DFT results

r²SCAN with the coupling to phonons run on TiNb2 (space group P-3m1, #164), spin-orbit: if heavy finished: Sommerfeld constant from r2SCAN with any spin-orbit coupling correction included = 24.43 mJ/(mol K²)
r²SCAN with the coupling to phonons run on NaC6 (space group R-3m), spin-orbit: if heavy finished: Sommerfeld constant from r2SCAN with any spin-orbit coupling correction included = 6.39 mJ/(mol K²)
r²SCAN with the coupling to phonons run on ScGe (space group Cmcm) finished: Sommerfeld constant from r2SCAN with any spin-orbit coupling correction included = 2.81 mJ/(mol K²)
r²SCAN with the coupling to phonons run on ZrTi3N3 (space group R3m, #160) finished: Sommerfeld constant from r2SCAN with any spin-orbit coupling correction included = 11.39 mJ/(mol K²)